First-principles data

Crystal  Space group  System  Method  Total magnetic moment per atom [Bohr magnetons per atom]
Fe2CoRhN  P4/mmm  (2,2) superlattice  DFT (PBE)  1.4
MnTa3O6  Immm  -  DFT (PBE)  0.0